Calculated properties

[r2SCAN meta-GGA] RuPdAl2 in P4/mmm, (110) surface, ending in RuPdAl2 over RuPdAl2: shift of the outer Ru atoms toward the vacuum, relative to the slab midplane = -0.02 Å, shift of the outer Pd atoms toward the vacuum, relative to the slab midplane = -0.10 Å, shift of the outer Al atoms toward the vacuum, relative to the slab midplane = -0.01 Å
[r2SCAN+rVV10] GdTe2 in P4/nmm, (001) surface, ending in Te over Gd: shift of the outer Te atoms toward the vacuum, relative to the slab midplane = 0.08 Å